{"compound": "YRh3B2", "space_group": "P6/mmm", "system": "Cl-for-B substitution, 1 in 12", "method": "r²SCAN+SOC", "substitutional energy [eV]": 1.72}